DFT results

r²SCAN+U+rVV10 run on HgCr2O4 (Fd-3m) finished: total spin moment = 6.00 μB/formula unit
r²SCAN+rVV10 run on tetragonal Na2BiSb (P4/mmm) finished: total spin moment = 0.00 μB/formula unit
r2SCAN meta-GGA run on orthorhombic V6ZnAl (Amm2) finished: total spin moment = 0.00 μB/formula unit
DFT-LDA run on Co8TiMn3Ga4 (Pm-3m) (remark: another spin order may be lower) finished: total spin moment = 13.13 μB/formula unit
GGA-PBE run on hexagonal BaIr2 (P6/mmm) finished: total spin moment = 0.00 μB/formula unit
r²SCAN+U run on triclinic Sr2CoMoO6 (P-1) finished: total spin moment = 0.00 μB/formula unit
r²SCAN+rVV10 run on ArCr2CF2 (P-3m1) finished: total spin moment = 0.00 μB/formula unit
rev-vdW-DF2 run on Ga2TeS (P3m1) finished: total spin moment = 0.00 μB/formula unit
r2SCAN meta-GGA run on NbAs2 (C2/m) finished: total spin moment = 0.00 μB/formula unit
r2SCAN meta-GGA run on tetragonal GdPt2B2C (I4/mmm) finished: total spin moment = 0.00 μB/formula unit
HSE06 hybrid DFT run on Ti2GeO6 (Fddd) finished: total spin moment = 0.00 μB/formula unit
r2SCAN meta-GGA run on orthorhombic V3InC (Cmcm) finished: total spin moment = 0.00 μB/formula unit
PBE+U run on orthorhombic CsV3NbO9 (Pmn21) (remark: another spin order may be lower) finished: total spin moment = 3.00 μB/formula unit
r2SCAN meta-GGA run on triclinic BaGeO3 (P-1) finished: total spin moment = 0.00 μB/formula unit
r2SCAN meta-GGA run on orthorhombic MoIrSi (Pnma) finished: total spin moment = 0.00 μB/formula unit
r2SCAN meta-GGA run on Ba3GeO (Pm-3m) finished: total spin moment = 0.00 μB/formula unit